First-principles data

At the LDA level, Ta2GeSeTe (P3m1) shows a mean density of states in a window of roughly ±0.2 eV centred on EF of 0.296 states/eV per atom. At the r2SCAN+U shifted to the HSE06 gap level, AgZnNi2F8 (C2/m) shows a long-wavelength refractive index of 1.68, an optical dielectric constant of 2.82, an index of refraction n for 589 nm light of 1.79, an optical birefringence (λ → ∞) of 0.168, a double refraction for 589 nm light of 0.322 and an optical absorption edge at 1 μm⁻¹ (direct transitions only) of 2.39 eV. At the r2SCAN level, Ru2TiGe (P4/mmm) shows a CIELAB lightness L* of 78, a redness (a*) of 0.00, a CIE b* of -4 and a chroma C* of 4. At the r2SCAN level, Y2Zn3Sn (Pmm2) shows a 5p orbital population per Sn atom (occupied states) of 3.4 and a mean energy of the filled tin 5p states measured from the Fermi level of -2.82 eV. According to r2SCAN, ScMg2Rh4In (P4/mmm) has a CIELAB lightness L* of 79, a redness (a*) of -2, a CIE b* of 6 and a chroma C* of 7. At the SG4 level, SbNbO4 (Cmc21) (+1.6% biaxial strain in the (001) plane, other dimensions held) shows a ΔE vs. the undeformed cell of 4.857 meV per atom and an avg. in-plane stress (+ = tension) of 3.829 GPa. At the r2SCAN+rVV10 level, P-3m1 Sb2Te(0001) on P4/mbm Hf3Ge2(100) shows a separation work of 2.09 J m⁻², a shortest nearest-neighbour distance across the interface of 2.72 angstrom and a contact potential across the interface of 0.757 eV. At the HSE06 level, BaB2SiTe6 (P1) (lattice parameters set to BaB2SiSe6 values) shows a theoretical lowest direct band-gap energy E_dir of 1.414 eV.